orthorhombic Y2ZrO5 in Pnma, orthorhombic
functional: r²SCAN
bulk over shear modulus: 1.79
longitudinal sound speed: 7.28 km/s
transverse sound speed: 4.12 km/s
mean sound speed: 4.58 km/s
Debye temperature: 599 K
minimum lattice thermal conductivity: 1.7 W/(m K)

tetragonal LaBi2Cu2O4Se2 in I4/mmm, tetragonal
functional: r2SCAN+rVV10
remark: metallic, and in good metals electrons carry most of the heat
bulk over shear modulus: 1.94
longitudinal sound speed: 3.93 km/s
transverse sound speed: 2.17 km/s
mean sound speed: 2.42 km/s
Debye temperature: 278 K
minimum lattice thermal conductivity: 0.69 W/(m K)